{"compound": "NiAl (nickel monoaluminide)", "space_group": "P2_13", "method": "r²SCAN", "volume of the unit cell (Z = 4) [Å³]": 95.78}
{"compound": "GeSi3O8", "space_group": "C2", "method": "GGA-PBEsol", "cell volume (24 atoms) [Å³]": 313.3}
{"compound": "Ga5N3PAs", "space_group": "Imm2", "method": "PET-OMAD-S (machine-learned potential)", "unit cell volume (Z = 2) [Å³]": 295.9}
{"compound": "NiAs-type PtSn", "space_group": "P6_3/mmc", "method": "GGA-PBEsol", "conventional cell volume (Z = 2) [Å³]": 80.17, "volume per atom [Å³]": 20.04}
{"compound": "Sc4Tl4Te7Se", "space_group": "R3m", "method": "PET-OMAD-S (machine-learned potential)", "cell volume V (hexagonal axes) [Å³]": 1419, "number of atoms in the cell": 48}
{"compound": "alpha′-gallium(III) sulfide", "space_group": "Cc", "method": "GGA-PBE", "unit cell volume (Z = 4) [Å³]": 460.3, "volume per atom [Å³]": 23.02}
{"compound": "Na2AlGaTe4", "space_group": "Pc", "method": "HSE", "volume of the unit cell [Å³]": 545.8, "number of atoms in the cell": 16}
{"compound": "Y5P4S", "space_group": "Immm", "method": "HSE", "unit cell volume (Z = 2) [Å³]": 447.0, "volume per atom [Å³]": 22.35}
{"compound": "TaMo2O8", "space_group": "Cm", "method": "r2SCAN+U", "unit-cell volume [Å³]": 353.3, "number of formula units Z": 2}
{"compound": "PbCdSn2Te4", "space_group": "Pmmm", "method": "MS-PBEl", "cell volume V (Z = 1) [Å³]": 251.7}
{"compound": "MgHfIrRh", "space_group": "F-43m", "method": "GGA-PBEsol", "volume of the unit cell [Å³]": 251.5, "number of formula units Z": 4}
{"compound": "Hf3Pd3Al2", "space_group": "Cmcm", "method": "r²SCAN", "conventional cell volume (Z = 4) [Å³]": 567.0}
{"compound": "NbMoO5", "space_group": "Amm2", "method": "CHGNet 0.3.0 (machine-learned potential)", "volume of the conventional unit cell (Z = 2) [Å³]": 198.4, "volume per atom [Å³]": 14.17}
{"compound": "Cr7Sn", "space_group": "Pm-3", "method": "HSE", "cell volume [Å³]": 99.58, "number of atoms in the cell": 8}
{"compound": "Y2CoCrO6", "space_group": "R-3", "method": "BEEF-vdW", "cell volume (hexagonal axes, 30 atoms) [Å³]": 326.4}
{"compound": "Li4SrAs2", "space_group": "R-3m", "method": "GGA-PBEsol", "unit-cell volume (hexagonal axes) [Å³]": 393.1, "number of formula units Z": 3}
{"compound": "Pb2HfSnO6", "space_group": "P4/mmm", "method": "GGA-PBEsol", "unit-cell volume [Å³]": 137.4, "number of atoms in the cell": 10}
{"compound": "La2SnO", "space_group": "P4/nmm", "method": "r2SCAN+D3(BJ)", "unit cell volume [Å³]": 210.3, "number of atoms in the cell": 8, "volume per atom [Å³]": 26.28}
{"compound": "KTlSe2", "space_group": "I4/mcm", "method": "HSE", "unit cell volume (16 atoms) [Å³]": 481.1}
{"compound": "LaGaAl", "space_group": "P6_3/mmc", "method": "GGA-PBEsol", "conventional cell volume [Å³]": 142.8, "number of atoms in the cell": 6, "volume per atom [Å³]": 23.79}
{"compound": "YAlTe2", "space_group": "Pm", "method": "GGA-PBEsol", "cell volume V (Z = 1) [Å³]": 102.0, "volume per atom [Å³]": 25.50}
{"compound": "LaMgCuP2", "space_group": "P3m1", "method": "r²SCAN", "conventional cell volume (5 atoms) [Å³]": 103.1}
{"compound": "Pb4SbAsBr2", "space_group": "I-4m2", "method": "AM05", "unit cell volume (16 atoms) [Å³]": 510.2}
{"compound": "La4S2I3", "space_group": "P-3m1", "method": "r2SCAN+rVV10", "unit cell volume [Å³]": 288.1, "number of formula units Z": 1}